DFT results

nickel platinum fluoride NiPtF6 (space group R-3) by r2SCAN+U shifted to the HSE06 gap → refractive index n (λ → ∞) 1.75, electronic contribution to the dielectric constant 3.07, optical constant n at 589 nm 1.79, birefringence in the long-wavelength limit 0.022, optical birefringence at 589 nm 0.026, Abbe number (ν_d) 31
rubidium terbium dysprosium telluride Rb3Tb2DyTe6 (space group C2/m) by r2SCAN+rVV10 shifted to the HSE06 gap → refractive index n (λ → ∞) 2.47, electronic contribution to the dielectric constant 6.10, optical constant n at 589 nm 2.76, birefringence in the long-wavelength limit 0.153, optical birefringence at 589 nm 0.274, direct absorption onset at α = 1 μm⁻¹ 2.88 eV
Na2Cu7O2(SeO3)4Cl4 (space group P-1) by r2SCAN shifted to the HSE06 gap → refractive index n (λ → ∞) 1.91, electronic contribution to the dielectric constant 3.65, optical constant n at 589 nm 1.98, birefringence in the long-wavelength limit 0.086, optical birefringence at 589 nm 0.113, Abbe number (ν_d) 15
potassium calcium iodide K6CaI8 (space group Fm-3m) by r2SCAN+rVV10 shifted to the HSE06 gap → refractive index n (λ → ∞) 1.73, electronic contribution to the dielectric constant 2.99, optical constant n at 589 nm 1.77, Abbe number (ν_d) 26, direct absorption onset at α = 1 μm⁻¹ 5.15 eV, theoretical optical absorption onset relative to E_g 0.01 eV
Ca3Ni2Si4O14 (space group C2/c) by r2SCAN+U shifted to the HSE06 gap → refractive index n (λ → ∞) 1.84, electronic contribution to the dielectric constant 3.37, optical constant n at 589 nm 1.90, birefringence in the long-wavelength limit 0.101, optical birefringence at 589 nm 0.132, direct absorption onset at α = 1 μm⁻¹ 2.87 eV
ordered Sr0.5Ca0.5O2 (space group C2/m) by r2SCAN shifted to the HSE06 gap → refractive index n (λ → ∞) 1.73, electronic contribution to the dielectric constant 2.98, optical constant n at 589 nm 1.75, birefringence in the long-wavelength limit 0.187, optical birefringence at 589 nm 0.196, Abbe number (ν_d) 49
barium lanthanum iron oxide Ba6La2Fe4O15 (space group Cc) by r2SCAN+U shifted to the HSE06 gap → refractive index n (λ → ∞) 2.00, electronic contribution to the dielectric constant 4.01, optical constant n at 589 nm 2.05, birefringence in the long-wavelength limit 0.033, optical birefringence at 589 nm 0.038, Abbe number (ν_d) 27
C6H2Ag2N2O4 (space group P4_3) by r2SCAN+rVV10 shifted to the HSE06 gap → refractive index n (λ → ∞) 2.00, electronic contribution to the dielectric constant 3.99, optical constant n at 589 nm 2.08, birefringence in the long-wavelength limit 0.248, optical birefringence at 589 nm 0.292, Abbe number (ν_d) 14
Sb2OTe2 (space group C2/m) by r2SCAN shifted to the HSE06 gap+SOC → refractive index n (λ → ∞) 4.06, electronic contribution to the dielectric constant 16.5, optical constant n at 589 nm 4.91, birefringence in the long-wavelength limit 0.316, optical birefringence at 589 nm 1.014, direct absorption onset at α = 1 μm⁻¹ 0.55 eV
Cs2Sr(TeO3)2 (space group R-3m) by r2SCAN shifted to the HSE06 gap → refractive index n (λ → ∞) 1.79, electronic contribution to the dielectric constant 3.22, optical constant n at 589 nm 1.83, birefringence in the long-wavelength limit 0.121, optical birefringence at 589 nm 0.136, Abbe number (ν_d) 30
AsPS3 (space group Ima2) by r2SCAN+rVV10 shifted to the HSE06 gap → refractive index n (λ → ∞) 2.18, electronic contribution to the dielectric constant 4.75, optical constant n at 589 nm 2.37, birefringence in the long-wavelength limit 0.436, optical birefringence at 589 nm 0.642, direct absorption onset at α = 1 μm⁻¹ 2.46 eV
C2H8Cl3MnN (space group P2_1/c) by r2SCAN+rVV10 shifted to the HSE06 gap → refractive index n (λ → ∞) 1.64, electronic contribution to the dielectric constant 2.69, optical constant n at 589 nm 1.66, birefringence in the long-wavelength limit 0.036, optical birefringence at 589 nm 0.039, Abbe number (ν_d) 55
RbScGeS3 (space group P2_1/m) by r2SCAN+rVV10 shifted to the HSE06 gap → refractive index n (λ → ∞) 2.56, electronic contribution to the dielectric constant 6.53, optical constant n at 589 nm 2.96, birefringence in the long-wavelength limit 0.476, optical birefringence at 589 nm 0.969, direct absorption onset at α = 1 μm⁻¹ 1.87 eV
Rb2CdSiTe4 (space group I-42m) by r2SCAN+rVV10 shifted to the HSE06 gap → refractive index n (λ → ∞) 2.47, electronic contribution to the dielectric constant 6.10, optical constant n at 589 nm 2.71, birefringence in the long-wavelength limit 0.246, optical birefringence at 589 nm 0.308, direct absorption onset at α = 1 μm⁻¹ 2.53 eV
sodium yttrium uranium sulfide Na3Y3US8 (space group R-3m) by r2SCAN shifted to the HSE06 gap → refractive index n (λ → ∞) 2.11, electronic contribution to the dielectric constant 4.46, optical constant n at 589 nm 2.19, birefringence in the long-wavelength limit 0.149, optical birefringence at 589 nm 0.186, direct absorption onset at α = 1 μm⁻¹ 2.78 eV
C17H12F3NO2 (space group P-1) by r2SCAN+rVV10 shifted to the HSE06 gap → refractive index n (λ → ∞) 1.77, electronic contribution to the dielectric constant 3.14, optical constant n at 589 nm 1.83, birefringence in the long-wavelength limit 0.382, optical birefringence at 589 nm 0.451, Abbe number (ν_d) 17
barium silver osmium chloride BaAg2OsCl8 (space group P-1) by r2SCAN+rVV10 shifted to the HSE06 gap → refractive index n (λ → ∞) 2.19, electronic contribution to the dielectric constant 4.78, optical constant n at 589 nm 2.08, birefringence in the long-wavelength limit 0.200, optical birefringence at 589 nm 0.168, direct absorption onset at α = 1 μm⁻¹ 1.57 eV
C8H10FNO4 (space group C2) by r2SCAN+rVV10 shifted to the HSE06 gap → refractive index n (λ → ∞) 1.61, electronic contribution to the dielectric constant 2.59, optical constant n at 589 nm 1.62, birefringence in the long-wavelength limit 0.066, optical birefringence at 589 nm 0.068, Abbe number (ν_d) 60
TaNbSe4 (space group P-6m2) by r2SCAN+rVV10 shifted to the HSE06 gap → refractive index n (λ → ∞) 4.72, electronic contribution to the dielectric constant 22.3, optical constant n at 589 nm 2.94, birefringence in the long-wavelength limit 1.382, optical birefringence at 589 nm 0.681, direct absorption onset at α = 1 μm⁻¹ 0.55 eV
PdF4 (space group P2/c) by r2SCAN+rVV10 shifted to the HSE06 gap → refractive index n (λ → ∞) 1.87, electronic contribution to the dielectric constant 3.49, optical constant n at 589 nm 1.93, birefringence in the long-wavelength limit 0.179, optical birefringence at 589 nm 0.200, Abbe number (ν_d) 18
La3CoWO6S3 (space group P6_3/m) by r2SCAN shifted to the HSE06 gap → refractive index n (λ → ∞) 2.61, electronic contribution to the dielectric constant 6.83, optical constant n at 589 nm 3.46, birefringence in the long-wavelength limit 0.160, optical birefringence at 589 nm 0.381, direct absorption onset at α = 1 μm⁻¹ 2.06 eV
francium lead fluoride Fr3Pb2F7 (space group I4/mmm) by r2SCAN shifted to the HSE06 gap → refractive index n (λ → ∞) 1.69, electronic contribution to the dielectric constant 2.85, optical constant n at 589 nm 1.72, birefringence in the long-wavelength limit 0.004, optical birefringence at 589 nm 0.007, Abbe number (ν_d) 30
potassium thallium gallium fluoride K2TlGa3F12 (space group R-3m) by r2SCAN shifted to the HSE06 gap → refractive index n (λ → ∞) 1.50, electronic contribution to the dielectric constant 2.24, optical constant n at 589 nm 1.51, birefringence in the long-wavelength limit 0.020, optical birefringence at 589 nm 0.022, Abbe number (ν_d) 55
barium lanthanum scandium sulfide Ba3LaScS6 (space group R-3c) by r2SCAN+rVV10 shifted to the HSE06 gap → refractive index n (λ → ∞) 2.32, electronic contribution to the dielectric constant 5.41, optical constant n at 589 nm 2.46, birefringence in the long-wavelength limit 0.097, optical birefringence at 589 nm 0.137, Abbe number (ν_d) 11